{"compound": "Na2LiVBr6", "space_group": "R3", "method": "r²SCAN+U+rVV10", "energy above hull (E_hull) [meV atom⁻¹]": 41, "crystallographic density D_x [g/cm^3]": 3.75}
{"compound": "Cs8Br3Cl4F", "space_group": "C2/m", "method": "r²SCAN+rVV10", "energy above hull (E_hull) [meV atom⁻¹]": 71, "atomization energy per atom [eV per atom]": 3.29, "crystallographic density D_x [g/cm^3]": 3.64}
{"compound": "monoclinic LaPuNIBr2", "space_group": "C2/m", "method": "r²SCAN+rVV10", "energy above hull (E_hull) [meV atom⁻¹]": 11, "atomization energy per atom [eV per atom]": 4.79, "crystallographic density D_x [g/cm^3]": 6.53, "E_form (SOC) [eV per atom]": -1.921}
{"compound": "orthorhombic CsYCdS3", "space_group": "Cmcm", "method": "r²SCAN+rVV10", "energy above hull (E_hull) [meV atom⁻¹]": 15, "atomization energy per atom [eV per atom]": 4.31, "crystallographic density D_x [g/cm^3]": 4.23}